Simulation summary

Task: estimate the DFT (r2SCAN) result for Co3Ni4 (I4/mmm, tetragonal).
Answer: phonon cutoff frequency 293 cm^-1, centroid of the phonon DOS 207 cm^-1, Debye temperature from the mean phonon frequency 397 K, largest frequency gap in the phonon band structure 0 cm^-1, vibrational zero-point energy 38.5 meV/atom and specific heat at constant volume at 298 K 0.389 J/(g K)